Computed values

| crystal | space group | case | theory | average volume per atom [Å3/atom] |
|---|---|---|---|---|
| TiRhCuGa | F-43m | -2.4% biaxial strain in the (111) plane | r2SCAN | 13 |